crystal & symmetry & functional & result \\
\hline
orthorhombic Ba$_{5}$Se$_{2}$S$_{2}$Te & Immm & MACE-MPA-0 (machine-learned potential) & volume of the unit cell (20 atoms) 742.3 Å³ \\
Mg2YNi2 & I4/mmm & AM05 & unit cell volume (10 atoms) 179.5 Å³ \\
orthorhombic Ga$_{2}$YN$_{3}$ & Immm & DFT-r2SCAN & unit cell volume 135.8 Å³; number of atoms in the cell 12 \\
monoclinic Tl$_{3}$InAs$_{2}$O$_{8}$ & C2/m & DFT-r2SCAN & cell volume 455.6 Å³; number of formula units Z 2; volume per atom 16.27 Å³ \\
CaNdAlO4 & I4mm & DFT-r2SCAN & unit cell volume (14 atoms) 164.1 Å³; volume per atom 11.72 Å³ \\
orthorhombic Pd$_{2}$Ti$_{4}$Si$_{3}$Ge & Amm2 & MACE-MPA-0 (machine-learned potential) & conventional cell volume (20 atoms) 302.2 Å³ \\
orthorhombic CuKS & Cmcm & DFT-r2SCAN & conventional cell volume 257.6 Å³; number of formula units Z 4 \\
orthorhombic AgNiRhRu & Cmm2 & DFT-r2SCAN & unit cell volume (8 atoms) 111.8 Å³ \\
trigonal Ga$_{2}$MgLiGe$_{2}$ & P3m1 & PET-OMat-S (machine-learned potential) & conventional cell volume (Z = 1) 112.8 Å³ \\
Pt2RuNiSi4 & Pm & SevenNet-0 (machine-learned potential) & unit cell volume 113.1 Å³; number of atoms in the cell 8 \\
cubic Mo$_{2}$ZnO$_{4}$ & Fd$\bar{3}$m & DFT-HSE06 & unit cell volume (Z = 8) 651.8 Å³; volume per atom 11.64 Å³ \\
rock-salt cesium fluoride & - & PET-MAD-S 1.6+D3(BJ) (machine-learned potential) & cell volume (Z = 4) 214.4 Å³; volume per atom 26.79 Å³ \\